crystal	symmetry	method	remark	average volume per atom [Å^3/atom]
SmDyNBrCl2	C2/m	r2SCAN+rVV10	-	23
AlCu7	P2/m	GFN1-xTB (tight binding)	doubtful: it relaxed to a cell whose proportions differ from the given one's by over 8%	15